Simulation summary

F on the O site in CdI2-type nickel(IV) oxide was studied in r2SCAN+rVV10 with HSE06 band edges, where its E_ZPL (hole capture, initial charge 0) equals 1.47 eV, its relaxation energy E_rel (hole capture, initial charge 0) equals 0.13 eV, its peak photon energy emitted if hole capture by the 0 charge state is radiative equals 1.34 eV and its emission linewidth at 300 K for hole capture by the 0 charge state equals 0.19 eV.